Computed values

Compound & Space group & System & Method & Remark & ΔE relative to P63/mmc [meV/atom] \\
\hline
ZnTe (zinc telluride) & P6_3/mmc, hexagonal & initial space group Cmcm & r²SCAN & doubtful: it relaxed to a cell whose proportions differ from the given one's by over 8% & 0.54 \\